Sc2MgRh2 (space group Immm) by r2SCAN => absorption of a small sphere in water (400 to 700 nm) 15 μm²/μm³, absorption of a small sphere in water (700 to 1350 nm) 6.7 μm²/μm³
cubic AuZn(100)/tetragonal BaTiO3(100) interface by r²SCAN+rVV10 (remark: this method failed a lab check: work of separation) => work of separation 1.28 J/m²
Ti2V2CN3 (space group Cmmm) by r2SCAN => lattice constant a 5.927 Å, lattice constant b 8.385 Å, lattice constant c 2.965 Å, density 5.671 g/cm³, mean distance to the nearest neighbour 2.061 Å
β-Si3N4, nearest-neighbor Mg_Si–Ge_Si pair by r2SCAN (remark: Ge_Si–Mg_Si(-2) is lower with its parts further apart) => binding energy (positive if they attract) (Ge_Si(0) + Mg_Si(-2) → Ge_Si–Mg_Si(-2)) -0.10 eV
Sc2WBiO8 (space group Cmmm) by HSE06 => calculated band gap 0.00 eV
TiPtTe4 (space group P2/m), at 0.5 GPa by r²SCAN+D3(BJ) => longest distance from Pt to its first shell of neighbours 2.742 Å, change in volume -1.428 %
HfRu5Cu2 (space group Pma2) by r2SCAN => formation energy 0.01 eV/atom
CaSc2Cu9 (space group R-3m) by r2SCAN => formation energy -0.17 eV/atom
Mn4Al3Si (space group P4/mmm) by MACE-MPA-0 (machine-learned potential) (remark: doubtful: it relaxed to a cell whose proportions differ from the given one's by over 8%) => lowest optical phonon at the zone centre (negative if imaginary) 99.73 cm⁻¹
MgHfZn (space group P4/nmm) by r2SCAN => volume 19.1 Å³/atom
Mg9InSi2 (space group P4/mmm) by SevenNet-0 (machine-learned potential) => formation energy 0.01 eV/atom
ScTi3Ga3 (space group P6_3/m) by r2SCAN => interband ε2 (0.5 eV) 56, interband ε2 (0.75 eV) 43, interband ε2 (1 eV) 36, interband ε2 (1.25 eV) 30, interband ε2 (1.5 eV) 28, interband ε2 (2 eV) 23
SrLaAlZrO6(01-15) surface (space group R3) by r2SCAN => surface energy 1.27 J/m2
Ba4IrAu (space group C2/c) by r²SCAN+rVV10 => plasma frequency 2.10 eV, rms Fermi velocity 3.73 ×10⁵ m/s, resistivity times mean free path 43.8 ×10⁻¹⁶ Ω m², lowest plasma frequency 1.68 eV, highest plasma frequency 2.36 eV, resistivity times mean free path along best axis 35.7 ×10⁻¹⁶ Ω m²
CaZn10Ga2 (space group Fmmm) by r2SCAN => interband ε2 (0.5 eV) 86, interband ε2 (0.75 eV) 101, interband ε2 (1 eV) 88, interband ε2 (1.25 eV) 72, interband ε2 (1.5 eV) 51, interband ε2 (2 eV) 34
NaNi(SO4)2 (space group P-3) by r²SCAN+U => nearest neighbours (S–O) 1.45 Å, nearest neighbours (Ni–O) 1.98 Å, nearest neighbours (Na–O) 2.77 Å
β-Mo2N(001)/cubic BaSnO3(100) interface by r²SCAN+rVV10 => shortest distance across 2.17 Å, interface dipole 0.0482 eV
AgAlSiTe4 (space group I-4), at 600 K by r²SCAN+rVV10 => frequency below which heat is carried in 100 nm grains (50%) 31 cm-1, frequency below which heat is carried in 100 nm grains (90%) 80 cm-1
Ba2V(BO3)2 (space group C2/m), at 600 K by r²SCAN+U => median free path (heat carriers) 4.1 nm, median speed (heat carriers) 2.4 km/s, median lifetime (heat carriers) 1.5 ps
Ti3In (space group I4/mmm) by r2SCAN => resistivity times mean free path along worst axis 43.0 ×10⁻¹⁶ Ω m²
Zr4BiSbP2 (space group P-6m2) by r2SCAN => resistivity times mean free path along worst axis 59.1 ×10⁻¹⁶ Ω m²
SrAu2GeS2Se2 (space group P2_12_12), P21212 order with 46% unlike pairs by WC (remark: doubtful: it includes the strain energy of another functional's geometry) => energy relative to the C2 order 5.016 meV/atom
P-43m Cu3VS4(100) on I4/mmm CaO2(001) by r²SCAN+rVV10 => shortest distance across 2.00 Å
GdYS3 (space group Pnma) by r2SCAN => mean Bader charge (Gd) 1.94 e, mean Bader charge (Y) 2.02 e, mean Bader charge (S) -1.32 e